Computed values

With r2SCAN+U, we obtain for Cl6 Co1 Li2 Mn1 in R3 an energy above hull (E$_{hull}$) of 29 meV atom⁻¹ and a ρ of 2.86 g/cm3.
With a dielectric-dependent hybrid with spin–orbit coupling, we obtain for the junction between BaSn$_{0.5}$Zr$_{0.5}$O$_3$ and LaYO$_3$, (001) orientation, at the in-plane lattice constant of LaInO$_3$ (remark: this method failed a lab check: barrier for electrons) a ΔE$_c$ (LaYO3 relative to BaSn0.5Zr0.5O3) of 0.861 eV.
Calculations on Bi2 O1 S1 Sr5 in P4/mmm with r2SCAN with spin–orbit coupling (remark: The undoped crystal's own electrons and holes change the coefficient by 10 μV/K or more up to 10¹⁸ per cm³ at 900 K, and the second set's often at heavier doping and lower temperature too. Those values hang on the gap, and on giving electrons and holes the same relaxation time. r2SCAN usually makes a gap too narrow) yield an intrinsic S at T = 600 K (DOS scattering model) of 229 μV K⁻¹ and an intrinsic S at T = 900 K (DOS scattering model) of 200 μV K⁻¹.
With HSE06, we obtain for the Al$_{i}$ defect in melt-quenched amorphous hafnium-oxygen (33.3 at.% Hf and 66.7 at.% O) (⟨…⟩ over sites) (remark: this method missed its lab check; a learned potential made the glass; only 1 of 6 sites gave a value) a vertical CTL (+2 → +1) vs. VBM of 4.95 eV and a vertical charge transition level below the CBM, charge +2 to +1 of 0.48 eV.
Calculations on Al5 Co2 Ni3 in C2/m with HSE06 yield an average volume per atom of 11.5 Å^3/atom.
With r2SCAN, we obtain for Cr1 Np1 O1 S2 in C2/m a mean Bader basin volume V$_{Bader}$ of Cr of 9.5 Å^3, a mean Bader basin volume V$_{Bader}$ of Np of 18.3 Å^3, a mean Bader basin volume V$_{Bader}$ of O of 11.3 Å^3 and a mean Bader basin volume V$_{Bader}$ of S of 21.9 Å^3.
Calculations on Pt2 Sc5 Te2 in Cmce with r2SCAN yield an electron occupation of the 3d subshell per scandium atom of 1.8, a barycentre of the filled part of the Sc 3d band referenced to the Fermi energy of -2.25 eV, an electron occupation of the 5d subshell per platinum atom of 8.9, a barycentre of the filled part of the Pt 5d band referenced to the Fermi energy of -3.80 eV, an electron occupation of the 5s subshell per tellurium atom of 1.7 and a barycentre of the filled part of the Te 5s band referenced to the Fermi energy of -12.28 eV.
Calculations on the Gd$_{Li}$ defect in Cl6 Cs2 Li1 Sc1 in R-3m with r2SCAN+rVV10 with HSE06 band edges (remark: further charges may be stable) yield a ZPL energy for hole capture by the +1 charge state of 3.64 eV, a relaxation energy E$_{rel}$ (hole capture, initial charge +1) of 0.83 eV, a mean phonon energy ħω for hole capture at q = +1 of 33 meV, a lower bound on the Huang–Rhys factor S for hole capture in charge state +1 of 25.1 and an emission peak energy for radiative hole capture in charge state +1 of 2.81 eV.